Calculated properties

r2SCAN+rVV10 predicts that triclinic C30H26Cu3N4O10 (P-1, #2) has a unit cell volume of 693.5 Å³ and a number of formula units Z of 1.
vdW-DF2 gives PdF2 (Fm-3m) a cell volume of 162.6 Å³ and a number of formula units Z of 4.
r2SCAN+U gives rhombohedral Ba8Mn3Os4WO24 (R-3m, #166) a unit cell volume (hexagonal axes) of 1626 Å³ and a number of formula units Z of 3.
PET-MAD-S 1.6+D3(BJ) (machine-learned potential) gives monoclinic InGa3V4O16 (C2, #5) a volume of the unit cell (48 atoms) of 475.1 Å³.
PBEsol predicts that orthorhombic La2RuPtSi6 (Amm2, #38) has a unit-cell volume of 356.6 Å³ and a number of formula units Z of 2.
PBEsol predicts that trigonal Al2WO6 (P-31m, #162) has a cell volume (9 atoms) of 84.25 Å³ and a volume per atom of 9.361 Å³.
PET-OMat-S (machine-learned potential) gives monoclinic V2Ti2CN (Pm, #6) a volume of the conventional unit cell (Z = 1) of 70.43 Å³ and a volume per atom of 11.74 Å³.
r2SCAN+rVV10 gives orthorhombic BaAgBiSe3 (Cmcm, #63) a unit cell volume of 659.3 Å³ and a number of formula units Z of 4.
r²SCAN gives La2Zn6Sn2Ge (Amm2) a unit cell volume (Z = 2) of 462.4 Å³ and a volume per atom of 21.02 Å³.
r²SCAN gives Ca2AgSn8 (P4/mmm) a unit-cell volume of 292.5 Å³, a number of formula units Z of 1 and a volume per atom of 26.59 Å³.
r²SCAN gives cubic VSn (P213, #198) a volume of the unit cell of 141.4 Å³ and a number of formula units Z of 4.
rev-vdW-DF2 gives WMo2Se4Te2 (Cm) a volume of the unit cell (Z = 2) of 399.4 Å³.